Computed values

[r²SCAN] La2Mg4RuPd (Amm2): modulus of the palladium nuclear quadrupole coupling e²Qq/h = 193 MHz, highest Pd NQR frequency = 57.1 MHz
[DD-RSH-CAM] strontium astatide (P-3m1): computed min. direct gap = 4.728 eV
[r2SCAN+rVV10 and r2SCAN] KHo2CuSe4 (Cmcm): average longitudinal optical (LO) phonon energy = 21 meV
[r²SCAN] glassy Hf0.58Al0.42O0.99N0.533 (remark: a learned potential made the glass): zero-frequency dielectric constant = 18.1
[r²SCAN] MgOs2O6 (P42/mnm): ρ = 8.55 g/cm^3, E_hull (compound itself excluded from the hull) = -74 meV per atom, crystal binding energy relative to isolated atoms = 5.47 eV/atom
[r²SCAN] (130) Rh8Zn5B4 surface (Cmmm), Zn-terminated, with B beneath: E_vac − E_F = 4.64 eV
[r²SCAN] (100) SnGe4O9 surface (C2), O-terminated, with Ge (out of GeO), O (out of GeO) and O beneath, from the bulk band edges: surface IP = 7.66 eV
[r²SCAN] La2MgNiO6 (R-3): E_hull = 0.0 meV per atom, crystal binding energy relative to isolated atoms = 5.95 eV/atom, ρ = 6.66 g/cm^3
[r2SCAN and r2SCAN+rVV10] AgAlSe2 (P-4m2): largest linear electro-optic coefficient = 1.05 pm/V, (n³r)_max = 16.2 pm/V, max. EO figure of merit n³r/ε_r (ε_r parallel to the field) = 1.93 pm/V
[r²SCAN] β-silicon nitride (P63/m), H-vacancy pair (H_{i}–Va_{N}) (remark: the host may rearrange around v_N–H_i(0)): binding energy E_b for (Va_{N}-H_{i}) (q = 0) formed from Va_{N} (q = -1) + H_{i} (q = +1) (positive = bound) = 2.88 eV
[r2SCAN+rVV10] glassy 44.9In2O3-34.8SnO2-20.3WO3 (mol%) (remark: a learned potential made the glass): Cahill-Pohl minimum thermal conductivity at 300 K = 0.86 W/mK, Cahill-Pohl minimum thermal conductivity at high temperature = 0.94 W/mK, longitudinal sound velocity v_l = 4.66 km s⁻¹, transverse sound velocity v_t = 2.38 km s⁻¹
[MVS] BaMg2Sb2 (I4/mmm), on the lattice of BaMg2Bi2: computed electronic band gap = 1.14 eV